Crystal  Symmetry  Case  lab value  Functional  Remark  Result
BaTaS3  Pm-3m  -  -  r²SCAN  -  nearest neighbours (Ta–S) 2.43 Å; nearest neighbours (Ba–S) 3.44 Å
Na4ZnO3  Cc  -  -  r2SCAN+U  -  formation energy -1.51 eV/atom
SrFe2In9  P6/mmm  -  -  r²SCAN  -  bulk modulus 49 GPa
Nb5Mn  P4/mmm  -  -  r²SCAN  -  nearest neighbours (Nb–Mn) 2.77 Å; nearest neighbours (Nb–Nb) 2.84 Å
AlNi4Sb  F-43m  -  -  LDA  -  volume 12.4 Å³/atom
Ca2EuSbBr3  P4/mmm  -  -  r2SCAN+rVV10  -  field gradient Vzz (Ca) -4.70 ×10²¹ V/m²; field gradient's asymmetry (Ca) 0.11; quadrupole coupling size (Ca) 4.63 MHz; highest NQR line (Ca) 0.992 MHz; field gradient Vzz (Eu) -16.6 ×10²¹ V/m²; field gradient's asymmetry (Eu) 0.00
Y2NiAlGe5  Amm2  -  -  isotropic Eliashberg theory in r2SCAN  -  superconducting temperature by isotropic Eliashberg theory 2.7 K
Ca3AlSb3  Pnma  -  density = 4.14 g/cm³ (orthorhombic, calculated from X-ray cell)  r²SCAN  -  density 4.10 g/cm³; energy above competing phases -15 meV/atom; cohesive energy 3.52 eV/atom
K3NaU3S8  R-3m  -  -  r2SCAN+rVV10  -  field gradient Vzz (K) -1.46 ×10²¹ V/m²; field gradient's asymmetry (K) 0.73; quadrupole coupling size (K) 2.13 MHz; highest NQR line (K) 1.16 MHz; field gradient Vzz (Na) 0.43 ×10²¹ V/m²; field gradient's asymmetry (Na) 0.00
TiRuTe  F-43m  -  -  B3LYP  -  calculated smallest direct gap 2.473 eV
β-GaS  P63/mmc  electrons  -  PBEsol on HSE06 bands  Along at least one direction, the mobility isn't converged; The power factor isn't converged with the carriers' mesh of wavevectors  conductivity mass at 300 K (a) 0.48 m_e; conductivity mass at 300 K (c) 0.65 m_e
Ba3AgHBrF3  Imm2  -  -  r²SCAN  -  net magnetic moment 0.00 μB/atom
IrC6N6H3  P-31m  -  -  r²SCAN  -  volume 13.7 Å³/atom
ordered Ga0.25Al1.75O3  R-3  (01-12) slab, terminated by a half-occupied layer of O over 4 O and 4 Al, from the bulk band edges  -  HSE06  -  surface ionization energy 9.69 eV
Hf5O2N5  C2/m  -  -  r²SCAN  -  density 11.88 g/cm³; energy above competing phases 57 meV/atom; cohesive energy 7.49 eV/atom; states at Fermi level 0.08 per eV per atom
SrCF  C2/m  (010) surface, 6.1 Å film  -  r2SCAN+rVV10  -  surface energy 0.83 J/m2
Na2AgPuI6  R3  -  -  r2SCAN+U  -  energy above hull 29 meV/atom; density 5.01 g/cm³
BaAu2SiTe4  I222  (001) slab, terminated by AuTe2 over BaSi  -  r2SCAN+rVV10  -  tensile surface stress averaged over directions 0.8 N/m
Sc4C2SbS  P-6m2  -  -  r²SCAN  -  field gradient Vzz (C) 0.36 ×10²¹ V/m²; field gradient's asymmetry (C) 0.00; field gradient Vzz (Sb) -35.2 ×10²¹ V/m²; field gradient's asymmetry (Sb) 0.00; quadrupole coupling size (Sb) 462 MHz; highest NQR line (Sb) 139 MHz
Ti12NbSn3  Pmmm  119Sn Mössbauer spectrum  -  r²SCAN  -  mean isomer shift against CaSnO3 or SnO2 1.52 mm/s
VPt2Ge  I4/mmm  on the lattice of VNi2Ge  -  r²SCAN  -  density of states within about 0.2 eV of the Fermi level 0.472 states/eV per atom; mean Fermi velocity 4.277 10⁵ m/s; spin polarisation near the Fermi level 13.80 %; largest spin moment on one atom 1.300 μB
CaMnSbO6  P-31c  -  -  r2SCAN+U  -  calculated band gap 0.00 eV
Ni2AgCuIn2  P3m1  -  -  HSE06  -  lowest optical phonon at the zone centre (negative if imaginary) 79.42 cm⁻¹
SrMgPt  P4/nmm  -  -  r²SCAN  -  reflectance (450 nm) 36 %; reflectance (550 nm) 62 %; reflectance (633 nm) 69 %; reflectance (650 nm) 69 %